{"formula": "cubic Ba2HfO6Zr", "sg": "Fm-3m", "xc": "MACE-MPA-0 (machine-learned potential)", "cell volume V [Å³]": 605.7, "number of formula units Z": 4}
{"formula": "rhombohedral Cd5S3Se2", "sg": "R3m", "xc": "Stillinger-Weber (force field)", "cell volume V (hexagonal axes) [Å³]": 778.4, "number of formula units Z": 3, "volume per atom [Å³]": 25.95}
{"formula": "tetragonal FeGa2Ni", "sg": "P4/mmm", "xc": "PBEsol", "cell volume V (4 atoms) [Å³]": 46.60}
{"formula": "PtNiGe", "sg": "I-4m2", "xc": "PBE", "cell volume V [Å³]": 92.89, "number of formula units Z": 2}
{"formula": "Ga4AsPSb2", "sg": "I-4", "xc": "r2SCAN", "cell volume V [Å³]": 397.9, "number of formula units Z": 2}
{"formula": "orthorhombic Co6HfSi6Ti2", "sg": "Fmmm", "xc": "r2SCAN", "cell volume V [Å³]": 764.3, "number of atoms in the cell": 60}
{"formula": "hexagonal lead iodide (PbI2)", "sg": "P6_3/mmc", "xc": "rev-vdW-DF2", "cell volume V (6 atoms) [Å³]": 251.7}
{"formula": "Sr2TiSnO6", "sg": "Fm-3m", "xc": "PBEsol", "cell volume V (Z = 4) [Å³]": 502.6, "volume per atom [Å³]": 12.56}